Calculated properties

compound  symmetry  method  net magnetic moment μ [μB per atom]
Sc2Al  P63/mmc, hexagonal  r²SCAN  0.26
GeVF5  C2/c, monoclinic  r²SCAN+U  0.29
TlBa2Cu2AmO7  Pmm2, orthorhombic  r²SCAN+U  0.00
RbMgVCl6  C2, monoclinic  r²SCAN+U+rVV10  0.22
Cs6RuF12  R-3, rhombohedral  r²SCAN  0.21
Ag2MnF5  C2/c  r²SCAN+U  0.00
TiCuSi2  P4/nmm, tetragonal  r²SCAN  0.00
zinc blende Ge0.5Si0.5  -  HSE06+D3  0.00